First-principles data

When YH3 (Fm-3m) is calculated with r²SCAN, the 450 nm reflectance is 39 %, the 550 nm reflectance is 40 %, the 633 nm reflectance is 41 % and the 650 nm reflectance is 41 %. When SrPtZn2 (R-3m) is calculated with r²SCAN, the 450 nm reflectance is 47 %, the 550 nm reflectance is 61 %, the 633 nm reflectance is 65 % and the 650 nm reflectance is 66 %. When Ta3S2 (Aem2) is calculated with r²SCAN, the 450 nm reflectance is 47 %, the 550 nm reflectance is 50 %, the 633 nm reflectance is 51 % and the 650 nm reflectance is 51 %. We ran r²SCAN on Sc5Au4Zn (P4/mmm) and found that its 450 nm reflectance is 32 %, its 550 nm reflectance is 34 %, its 633 nm reflectance is 46 % and its 650 nm reflectance is 48 %. We ran r²SCAN on ZrCo2RuB (P4/mmm) and found that its 450 nm reflectance is 55 %, its 550 nm reflectance is 54 %, its 633 nm reflectance is 51 % and its 650 nm reflectance is 51 %. When Sn3SeS2 (C2/c) is calculated with r2SCAN+rVV10, the 450 nm reflectance is 63 %, the 550 nm reflectance is 58 %, the 633 nm reflectance is 56 % and the 650 nm reflectance is 55 %. We ran r²SCAN on Sc8CP3Se4 (R-3m) and found that its 450 nm reflectance is 34 %, its 550 nm reflectance is 33 %, its 633 nm reflectance is 31 % and its 650 nm reflectance is 31 %. We ran r²SCAN on TaRu6Ga5 (Cmmm) and found that its 450 nm reflectance is 46 %, its 550 nm reflectance is 44 %, its 633 nm reflectance is 38 % and its 650 nm reflectance is 37 %. When V4WFe (P4/mmm) is calculated with r²SCAN, the 450 nm reflectance is 55 %, the 550 nm reflectance is 58 %, the 633 nm reflectance is 59 % and the 650 nm reflectance is 59 %. We ran r²SCAN on HoNi10Si2 (P4/nmm) and found that its 450 nm reflectance is 59 %, its 550 nm reflectance is 61 %, its 633 nm reflectance is 61 % and its 650 nm reflectance is 61 %. When Ba2Zn4InSi3 (P-4m2) is calculated with r²SCAN, the 450 nm reflectance is 55 %, the 550 nm reflectance is 49 %, the 633 nm reflectance is 48 % and the 650 nm reflectance is 47 %. When LaMg4Pd (Pmma) is calculated with r²SCAN, the 450 nm reflectance is 63 %, the 550 nm reflectance is 65 %, the 633 nm reflectance is 68 % and the 650 nm reflectance is 68 %.